Simulation summary

Task: estimate the optB86b-vdW result for CaNiSi2 in R-3m.
Answer: unit cell volume (hexagonal axes, 12 atoms) 207.5 Å³

Task: estimate the AM05 result for HfSiO4 in Cmmm.
Answer: volume of the unit cell 121.2 Å³ and number of formula units Z 2